Within HSE06, K2NpPu2S6 (C2/m) is found to have a computed minimum direct band gap of 1.99 eV.
Within r2SCAN, Sr3Pt5In6 (Pmmn) is found to have a Pt 5d orbital occupancy per atom of 9.2, an occupied Pt 5d band center relative to the Fermi level of -3.04 eV, an In 5s orbital occupancy per atom of 1.3, an occupied In 5s band center relative to the Fermi level of -5.78 eV, an In 5p orbital occupancy per atom of 2.2 and an occupied In 5p band center relative to the Fermi level of -3.04 eV.